Q: What does r2SCAN give for the (010) surface of IrSbS (Pca21) (ending in S over Ir)?
A: The surface energy is 0.88 J/m².